Simulation summary

Crystal, Space group, Functional, Result
ordered Cu2Sb0.25As0.75, Amm2, DFT-PBE, unit cell volume (24 atoms) 360.9 Å³
strontium iron molybdenum oxide (Sr3Fe2MoO9), C2/m, DFT (r2SCAN), volume of the unit cell (60 atoms) 730.2 Å³; volume per atom 12.17 Å³
TiPdSi2, P4/mmm, DFT-PBEsol, conventional cell volume 55.89 Å³; number of atoms in the cell 4
Pb2Se3, R-3m, r2SCAN+rVV10, volume of the unit cell (hexagonal axes) 410.9 Å³; number of formula units Z 3
intermetallic Ta2In, I4/mmm, DFT (LDA), cell volume V (Z = 2) 110.2 Å³; volume per atom 18.37 Å³
Mg2AsN3, Cmc21, DFT-PBEsol, unit cell volume 288.7 Å³; number of formula units Z 4; volume per atom 12.03 Å³
La2YTe3, Immm, r2SCAN+rVV10, volume of the unit cell 385.2 Å³; number of atoms in the cell 12
hafnium titanium nitride (HfTi5N6), P-6m2, DFT-PBEsol, conventional cell volume 116.0 Å³; number of formula units Z 1; volume per atom 9.666 Å³
B7AlN8, P3m1, DFT-PBEsol, volume of the unit cell 102.6 Å³; number of formula units Z 1
Cd2Hg2STe3, Cm, PET-OMAD-S (machine-learned potential), cell volume V (16 atoms) 510.3 Å³; volume per atom 31.89 Å³
lanthanum aluminate (LaAlO3), P2_1/m, DFT (r2SCAN), volume of the conventional unit cell (Z = 2) 140.3 Å³
gadolinium titanium germanide (GdTiGe), I4/mmm, PET-OMat-S (machine-learned potential), volume of the unit cell (Z = 4) 258.8 Å³; volume per atom 21.57 Å³
niobium sulfide (Nb3S4), P6_3/m, DFT (r2SCAN), unit cell volume (Z = 2) 272.9 Å³
NpPuO5, C2/c, DFT (r2SCAN), unit cell volume (Z = 4) 448.0 Å³
SiGe3O8, Immm, DFT-PBEsol, volume of the conventional unit cell 216.5 Å³; number of formula units Z 2
Ca4Al2Si2O11, C2, DFT (r2SCAN), unit cell volume 409.6 Å³; number of atoms in the cell 38
chalcopyrite zinc tin phosphide, I-42d, DFT (r2SCAN), volume of the conventional unit cell 361.6 Å³; number of atoms in the cell 16; volume per atom 22.60 Å³
Pr3GeN, Pm-3m, r2SCAN+rVV10, unit cell volume 122.2 Å³; number of formula units Z 1
indium gallium sulfide (InGa3S4), Pm, PET-OMAD-S (machine-learned potential), conventional cell volume 169.7 Å³; number of formula units Z 1
lithium cobalt oxide (Li4CoO3), Cc, PBE+U, unit cell volume (Z = 4) 323.8 Å³
Ca3Al2Se6, R3, hybrid DFT (HSE06), "cell volume (hexagonal axes, Z = 3) 957.7 Å³"
BaSi2B2O8, Pnma, DFT (r2SCAN), unit cell volume 606.8 Å³; number of atoms in the cell 52
thorium diarsenide (ThAs2), P4/nmm, r2SCAN+SOC, unit cell volume 145.3 Å³; number of atoms in the cell 6
tantalum titanium nitride (TaTiN2), P-6, PET-OMat-S (machine-learned potential), cell volume V (Z = 3) 132.9 Å³